[r2SCAN] Ba5(BO3)3(CN) (space group C2221): volume = 16.3 Å³/atom
[r2SCAN] monoclinic CaNbSi₂O₇ (space group #5): formation energy = -3.04 eV/atom
[r2SCAN] tetragonal Fe₂Rh₉Zn (space group #123): mean Bader charge (Fe) = 0.79 e, mean Bader charge (Rh) = -0.24 e, mean Bader charge (Zn) = 0.53 e
[r2SCAN] triclinic Li₇PaO₆ (space group #1): energy above hull = 0.0 meV/atom, cohesive energy = 4.97 eV/atom, density = 4.40 g/cm³, formation energy with spin-orbit coupling = -2.520 eV/atom
[r2SCAN] tetragonal Co₂PdAl₃ (space group #123): nearest neighbours (Co–Al) = 2.46 Å, nearest neighbours (Pd–Al) = 2.63 Å
[r2SCAN] Ni₀.₆₃Si₀.₂B₀.₁₇ metallic glass (remark: a learned potential made the glass): harmonic heat capacity (500 K) = 0.527 J/(g K), harmonic heat capacity (600 K) = 0.537 J/(g K)
[r2SCAN] orthorhombic BaIn₂ (space group #74), (011) face: work function = 2.70 eV
[r2SCAN shifted to the HSE06 gap] monoclinic TlCu₂O₄ (space group #15): refractive index at long wavelengths = 2.92, electronic permittivity = 8.55, refractive index at 589 nm = 3.02, birefringence at long wavelengths = 0.594, birefringence at 589 nm = 0.924, onset of direct absorption at 1 per μm = 1.79 eV
[PBEsol] HP-Bi2O3 (space group P31c), -0.8% biaxial strain in the (0001) plane: lowest optical phonon at the zone centre (negative if imaginary) = 44.42 cm⁻¹, mean electronic relative permittivity = 7.906, long-wavelength refractive index (mean over directions) = 2.812, birefringence (extraordinary less ordinary index) = 0.002; vs experiment: unstrained Bi2O3 (monoclinic, P21/c): refractive index = 2.45 (at 589 nm, only one index listed)
[HSE12+SOC] AuAg₄, (001) thin film, t_film ≈ 10 Å, surface ∥ parent {100}_cubic: calculated band gap = 0.00 eV
[r2SCAN] orthorhombic YOS (space group #64): electron density of states mass = 5.9 m_e, effective density of conduction states at 300 K = 3.6e+20 per cm³, distance to the next conduction band = 0.00 eV, hole mass = 0.61 m_e, hole density of states mass = 1.1 m_e, effective density of valence states at 300 K = 2.8e+19 per cm³
[r2SCAN with spin–orbit coupling] rhombohedral RbHoSe₂ (space group #166), holes: Seebeck coefficient at 300 K (doping 1e+18 per cm³) = 444 μV/K, Seebeck coefficient at 300 K (doping 1e+19 per cm³) = 253 μV/K, Seebeck coefficient at 300 K (doping 1e+20 per cm³) = 103 μV/K, Seebeck coefficient at 300 K (doping 1e+21 per cm³) = 33 μV/K